{"formula": "WMoAgAl5", "sg": "P4/mmm", "xc": "EAM (force field)", "cell volume [Å³]": 135.7, "number of atoms in the cell": 8}
{"formula": "LiCrAsCl", "sg": "P3m1", "xc": "MACE-MPA-0 (machine-learned potential)", "cell volume (4 atoms) [Å³]": 73.09, "volume per atom [Å³]": 18.27}
{"formula": "trigonal GeSi3", "sg": "P3m1", "xc": "GGA-PBEsol", "cell volume [Å³]": 165.0, "number of formula units Z": 2, "volume per atom [Å³]": 20.62}
{"formula": "ZrSn2GeO8", "sg": "Pm", "xc": "SevenNet-l3i5 (machine-learned potential)", "cell volume [Å³]": 144.9, "number of formula units Z": 1}
{"formula": "orthorhombic PdRb2F2I2", "sg": "Pmm2", "xc": "r²SCAN", "cell volume (7 atoms) [Å³]": 219.9}
{"formula": "tetragonal PdCoSr", "sg": "P4mm", "xc": "r²SCAN", "cell volume [Å³]": 1593, "number of formula units Z": 26, "volume per atom [Å³]": 20.42}
{"formula": "trigonal HfIn2F6", "sg": "P-3m1", "xc": "r²SCAN", "cell volume (9 atoms) [Å³]": 190.1, "volume per atom [Å³]": 21.12}
{"formula": "trigonal ZnCdO2", "sg": "P3m1", "xc": "SevenNet-0 (machine-learned potential)", "cell volume [Å³]": 116.9, "number of formula units Z": 2}
{"formula": "trigonal Be2CaAs2", "sg": "P-3m1", "xc": "DFT-LDA", "cell volume [Å³]": 83.92, "number of formula units Z": 1}
{"formula": "CsBiS2", "sg": "R3m", "xc": "HSE", "cell volume (hexagonal axes, Z = 3) [Å³]": 366.9}
{"formula": "hexagonal AlSc2Sb3", "sg": "P-6m2", "xc": "SevenNet-l3i5 (machine-learned potential)", "cell volume (Z = 1) [Å³]": 154.8}
{"formula": "tetragonal MnEuSb2", "sg": "I4/mmm", "xc": "PET-OMat-S (machine-learned potential)", "remark": "not the ground state", "cell volume (Z = 4) [Å³]": 423.6}